First-principles data

Zn₂(SO₄)S (I4̄2d) was studied in DFT (r2SCAN), where its volume of the unit cell equals 475.8 Å³ and its number of formula units Z equals 4.